Formula	Symmetry	Case	Theory	Remark	Result
BaSr3O4	Pm-3m	-	r²SCAN	-	volume 18.3 Å³ per atom
BaSrMnTe3	Pnma	-	r2SCAN+rVV10	-	net magnetic moment 0.00 μB per atom
Sr2Pd21As6	Fm-3m	-	r²SCAN	-	states at the Fermi level 0.28 per eV per atom
Fm-3m Pd(110) on an I4/m Ga2Te5(100) substrate, lattice match 3	-	-	r2SCAN+rVV10	this method failed a lab check: work of separation	work of separation 2.58 J/m²
BiMg2O2(PO4)	Cmcm	(010) face, terminated by half a layer of O, with BiMg2 beneath, from the bulk band edges	HSE06	-	surface electron affinity 0.59 eV
Te in Cu	-	-	r²SCAN	-	slope of the stacking-fault energy -9.82 mJ/m² per at.%; stacking-fault energy of the pure metal 51.1 mJ/m²; volume added per dissolved atom 13.4 Å³
ZrIn3	I4/mmm	(101) face, In-terminated, with In, In and Zr beneath	r²SCAN	-	work function 4.49 eV
C22H32N12O10Zn	P-1	-	r2SCAN+rVV10	-	electrons per atom (filled shells, N 2p) 3.3; band centre from the valence band top (filled shells, N 2p) -4.41 eV; electrons per atom (filled shells, H 1s) 0.6; band centre from the valence band top (filled shells, H 1s) -5.95 eV